First-principles data

- NaCuCl4 (space group P21/c): r2SCAN+rVV10 effective mass of holes at 4° to the a-axis 2.4 m0, hole eff. mass (4° from ab-plane normal) 4.4 m0, b-axis hole effective mass 5.1 m0
- Cs7Co4Se8 (space group C2/c): r2SCAN+rVV10 b-axis hole effective mass 22 m0